## ordered Hf₀.₅Ti₀.₅N (No. 187)
PBEsol results
wavenumber of the lowest-lying optical phonon at the Brillouin zone centre (negative if imaginary): 190.0 cm⁻¹
ρph(300 K) in the ab plane: 26.83 μΩ-cm
phonon contribution to the c-axis resistivity at 300 K: 10.89 μΩ-cm
electron-phonon coupling strength λ: 0.336
electron MFP at 300 K: 9.215 nm

## ordered Mg₀.₅Cd₀.₅Te (No. 123), under uniaxial strain of -0.5% in the [001] direction
PET-OMAD-S (machine-learned potential) results
wavenumber of the lowest-lying optical phonon at the Brillouin zone centre (negative if imaginary): 25.29 cm⁻¹

## AlGa₂P₂As (No. 119)
PET-OMat-S (machine-learned potential) results
wavenumber of the lowest-lying optical phonon at the Brillouin zone centre (negative if imaginary): 81.76 cm⁻¹
average lattice thermal conductivity at 300 K: 25.20 W/m·K
κ_lat ⊥ c at 300 K: 28.16 W/m·K
average lattice thermal conductivity of the isotopically pure crystal at 300 K: 25.58 W/m·K

## hcp elemental magnesium, external pressure of 1 GPa
LDA results
wavenumber of the lowest-lying optical phonon at the Brillouin zone centre (negative if imaginary): 134.6 cm⁻¹

## AlInScN₃ (No. 156), under uniaxial strain of +1% in the [0001] direction
PET-OMat-S (machine-learned potential) results
wavenumber of the lowest-lying optical phonon at the Brillouin zone centre (negative if imaginary): 119.9 cm⁻¹

## LiAg (No. 141), at the lattice parameters of AgAl
PET-OMAD-S (machine-learned potential) results
wavenumber of the lowest-lying optical phonon at the Brillouin zone centre (negative if imaginary): 105.3 cm⁻¹

## TiTaCu2 (P-6m2)
EAM (force field) results
wavenumber of the lowest-lying optical phonon at the Brillouin zone centre (negative if imaginary): 55.94 cm⁻¹

## TaVN2 (P-6m2)
PET-OMat-S (machine-learned potential) results
wavenumber of the lowest-lying optical phonon at the Brillouin zone centre (negative if imaginary): 215.0 cm⁻¹

## ordered Mg₀.₅Hg₀.₅S (No. 115)
PET-OMat-S (machine-learned potential) results
wavenumber of the lowest-lying optical phonon at the Brillouin zone centre (negative if imaginary): 54.36 cm⁻¹

## Sb2AlP3 (I-4m2)
PBEsol results
wavenumber of the lowest-lying optical phonon at the Brillouin zone centre (negative if imaginary): -40.41 cm⁻¹

## alpha-Zr (P63/mmc), at 6 GPa
r²SCAN results
wavenumber of the lowest-lying optical phonon at the Brillouin zone centre (negative if imaginary): 82.20 cm⁻¹
ρph(300 K) in the ab plane: 44.51 μΩ-cm
phonon contribution to the c-axis resistivity at 300 K: 36.16 μΩ-cm
electron-phonon coupling strength λ: 0.600
electron MFP at 300 K: 3.816 nm
experimental value: Zr (hcp, P63/mmc): electron–phonon coupling constant 0.41 (by McMillan's formula, Coulomb pseudopotential taken as 0.13); Zr (hexagonal, P63/mmc) at ambient pressure: resistivity 40 μΩ cm (273 K); Zr (α hcp, P63/mmc) at ambient pressure: resistivity 40 μΩ cm

## BaTiF₆ (barium fluorotitanate) (No. 166)
PBEsol results
wavenumber of the lowest-lying optical phonon at the Brillouin zone centre (negative if imaginary): -25.42 cm⁻¹

## zinc blende ZnS, (001) biaxial strain, ε = +2.4%
SevenNet-0 (machine-learned potential) results
wavenumber of the lowest-lying optical phonon at the Brillouin zone centre (negative if imaginary): 224.6 cm⁻¹

## AgPdSn2 (P-3m1)
PBEsol results
wavenumber of the lowest-lying optical phonon at the Brillouin zone centre (negative if imaginary): 91.82 cm⁻¹
ρph(300 K) in the ab plane: 10.11 μΩ-cm
phonon contribution to the c-axis resistivity at 300 K: 16.54 μΩ-cm
electron-phonon coupling strength λ: 0.447
electron MFP at 300 K: 9.767 nm

## rhombohedral aluminum trifluoride, (0001) biaxial strain, ε = +1.5%
PBEsol results
wavenumber of the lowest-lying optical phonon at the Brillouin zone centre (negative if imaginary): 71.88 cm⁻¹
average lattice thermal conductivity at 300 K: 16.23 W/m·K
κ_lat ⊥ c at 300 K: 15.24 W/m·K
κL along the c axis at 300 K: 18.21 W/m·K
average lattice thermal conductivity of the isotopically pure crystal at 300 K: 16.23 W/m·K
experimental value: AlF3 (phase not stated): thermal conductivity 0.31 W/(m K) (cross-plane, 0.194-0.544 um film on sapphire)

## cubic cadmium difluoride, at the lattice parameters of CaF₂
PET-OMat-S (machine-learned potential) results
wavenumber of the lowest-lying optical phonon at the Brillouin zone centre (negative if imaginary): 189.1 cm⁻¹

## PbGe₃ (No. 156)
PET-OMAD-S (machine-learned potential) results
wavenumber of the lowest-lying optical phonon at the Brillouin zone centre (negative if imaginary): 24.02 cm⁻¹

## WMoCAl (P3m1)
MACE-MPA-0 (machine-learned potential) results
wavenumber of the lowest-lying optical phonon at the Brillouin zone centre (negative if imaginary): 100.1 cm⁻¹

## ordered Sc₀.₅Ga₀.₅N (No. 166), external pressure of 4 GPa
PBEsol results
wavenumber of the lowest-lying optical phonon at the Brillouin zone centre (negative if imaginary): 144.3 cm⁻¹
average lattice thermal conductivity at 300 K: 12.92 W/m·K
κ_lat ⊥ c at 300 K: 13.84 W/m·K
κL along the c axis at 300 K: 11.07 W/m·K
average lattice thermal conductivity of the isotopically pure crystal at 300 K: 13.01 W/m·K

## Sn₂AlNi₆ (No. 189)
PBE results
wavenumber of the lowest-lying optical phonon at the Brillouin zone centre (negative if imaginary): 67.88 cm⁻¹

## AlBNP (No. 187), +4.5% shear, axes [11̄00] and [112̄0]
LDA results
wavenumber of the lowest-lying optical phonon at the Brillouin zone centre (negative if imaginary): 47.14 cm⁻¹

## HgBeS₂ (No. 156)
PBEsol results
wavenumber of the lowest-lying optical phonon at the Brillouin zone centre (negative if imaginary): 58.30 cm⁻¹
average lattice thermal conductivity at 300 K: 2.722 W/m·K
κ_lat ⊥ c at 300 K: 3.327 W/m·K
κL along the c axis at 300 K: 1.510 W/m·K
average lattice thermal conductivity of the isotopically pure crystal at 300 K: 2.738 W/m·K

## Ba2CuO2Cl (R-3m), +0.5% uniaxial strain along [0001]
PBEsol results
wavenumber of the lowest-lying optical phonon at the Brillouin zone centre (negative if imaginary): 44.93 cm⁻¹
average lattice thermal conductivity at 300 K: 3.090 W/m·K
κ_lat ⊥ c at 300 K: 3.376 W/m·K
κL along the c axis at 300 K: 2.518 W/m·K
average lattice thermal conductivity of the isotopically pure crystal at 300 K: 3.108 W/m·K

## ordered Ga₀.₂₅Al₀.₇₅N (No. 215), +3.6% shear, axes [001] and [110]
PBEsol results
wavenumber of the lowest-lying optical phonon at the Brillouin zone centre (negative if imaginary): 241.4 cm⁻¹